When Ba2LiN4Os (P21/m) is calculated with r2SCAN, the ρλ along the worst axis is 363 ×10⁻¹⁶ Ω m². We ran r2SCAN on AlCs4Ga5 (C2) and found that its m_e*[010] is 0.25 m_e, its electron effective mass in a direction tilted 20 degrees from the c axis is 0.47 m_e and its electron effective mass m* along a direction tilted 20° from the reciprocal axis a* is 2.3 m_e. When AsHf2Rh5 (Pbam) is calculated with r2SCAN, the density of states at the Fermi level is 0.067 per eV per atom. When Cd2Si2P3Sb (C2) (on the lattice of Cd2Si2P3As) is calculated with LDA, the calculated direct band gap is 0.591 eV.